{"compound": "V3W", "space_group": "Immm, #71", "method": "r2SCAN meta-GGA", "ρλ product along the least favorable axis [×10⁻¹⁶ Ω m²]": 7.07}
{"compound": "arsenopyrite-type RhSb2", "method": "r2SCAN meta-GGA", "bulk elastic modulus [GPa]": 114}
{"compound": "Mo2B on Si(111)", "method": "r2SCAN meta-GGA", "interface energy per unit area [J m-2]": 1.10}
{"compound": "Sr3CaPb2Sn2O12", "space_group": "P1, #1", "method": "r2SCAN meta-GGA", "heat of formation [eV/atom]": -2.20}
{"compound": "Tl2MoO4", "space_group": "C2, #5", "method": "r2SCAN meta-GGA", "electric field gradient V_zz at Mo [×10²¹ V/m²]": 3.75, "η_Q(Mo)": 0.50, "absolute value of eQV_zz/h at the molybdenum nucleus [MHz]": 2.00, "highest-frequency Mo NQR line [MHz]": 0.573}
{"compound": "Y5ZnSe4", "space_group": "I4/m, #87", "method": "r2SCAN meta-GGA", "Y 4d PDOS per atom integrated over occupied states": 2.2, "DOS-weighted average of E − E_F over occupied Y 4d states [eV]": -2.92, "Zn 3d PDOS per atom integrated over occupied states": 9.9, "DOS-weighted average of E − E_F over occupied Zn 3d states [eV]": -7.12, "Se 4p PDOS per atom integrated over occupied states": 4.6, "DOS-weighted average of E − E_F over occupied Se 4p states [eV]": -4.82}
{"compound": "YSn4", "space_group": "Imma, #74", "method": "r2SCAN meta-GGA", "plasma frequency ω_p [eV]": 4.79, "rms electron group velocity at E_F [×10⁵ m/s]": 7.29, "ρ·λ [×10⁻¹⁶ Ω m²]": 17.2, "lowest plasma frequency ω_p [eV]": 4.69, "maximum plasma energy ħω_p [eV]": 4.96, "best-axis ρλ [×10⁻¹⁶ Ω m²]": 16.2}
{"compound": "La4CuN", "space_group": "Pmmn", "method": "r2SCAN meta-GGA", "400–700 nm absorption cross section per volume of a sphere in water in the small-particle limit [μm²/μm³]": 28, "700–1350 nm absorption cross section per volume of a sphere in water in the small-particle limit [μm²/μm³]": 7.3}
{"compound": "Mg2AuInS4", "space_group": "I-42m, #121", "system": "+1% biaxial strain in the (001) plane", "method": "r2SCAN meta-GGA", "electron band mass [m_e]": 0.20}
{"compound": "YMoO4", "space_group": "P-1", "method": "r2SCAN meta-GGA", "magnetic moment [μB per atom]": 0.00}
{"compound": "Sr5Ga6O14", "space_group": "P21/c, #14", "system": "silicon atom occupying a gallium lattice site, site 4e at 0.39 0.06 0.21, in the growth that favours it most", "method": "r2SCAN with HSE06 band edges", "defect formation energy at the valence band maximum (q = +1) [eV]": -2.62, "defect formation energy at the valence band maximum (q = 0) [eV]": 2.10}
{"compound": "La5Sn13", "space_group": "Immm, #71", "method": "r2SCAN meta-GGA", "plasma frequency ω_p [eV]": 3.65, "rms electron group velocity at E_F [×10⁵ m/s]": 6.33, "ρ·λ [×10⁻¹⁶ Ω m²]": 26.1, "lowest plasma frequency ω_p [eV]": 1.42, "maximum plasma energy ħω_p [eV]": 4.58, "best-axis ρλ [×10⁻¹⁶ Ω m²]": 17.4}
{"compound": "Li2MgSnCl6", "space_group": "R3, #146", "method": "r2SCAN meta-GGA", "heat of formation [eV/atom]": -1.78}
{"compound": "TlGaCl5F", "space_group": "P1, #1", "method": "BLYP", "V/N [A^3/atom]": 25.5}
{"compound": "Sc6YInAl4N12", "space_group": "Cm, #8", "method": "PET-OMAD-S+D3(BJ) (machine-learned potential)", "V/N [A^3/atom]": 12.9}
{"compound": "LiIBr2", "space_group": "R-3m, #166", "method": "DFT (PBEsol)", "lowest zone-center optical phonon frequency (negative if imaginary) [cm-1]": 49.97}